Simulation summary

Calculations on BaZnS2 (No. 166) with PET-OMat-S (machine-learned potential) yield a unit-cell volume (hexagonal axes, Z = 3) of 455.6 Å³.

Calculations on C14 TiMn2 with MACE-MPA-0 (a learned potential that was trained on PBE), at its own relaxed structure and not DFT's yield a conventional cell volume of 152.2 Å³, a number of formula units Z of 4 and a volume per atom of 12.68 Å³.

Calculations on CaSO4 (No. 88) with r2SCAN yield a unit-cell volume of 273.6 Å³ and a number of atoms in the cell of 24.

Calculations on Cs4CuCl5 (Amm2) with r2SCAN+rVV10 yield a conventional cell volume of 1271 Å³, a number of formula units Z of 4 and a volume per atom of 31.77 Å³.

Calculations on YGaO2S (No. 99) with HSE06 yield a cell volume V (Z = 1) of 76.91 Å³.

Calculations on CaFe2In3 (No. 63) with r2SCAN yield a cell volume (24 atoms) of 522.0 Å³ and a volume per atom of 21.75 Å³.

With PBEsol, we obtain for HfTa2C3 (No. 164) a conventional cell volume (6 atoms) of 68.18 Å³ and a volume per atom of 11.36 Å³.

Calculations on NaLi2F3 (Immm) with SevenNet-l3i5 (machine-learned potential) yield a volume of the conventional unit cell (12 atoms) of 121.2 Å³.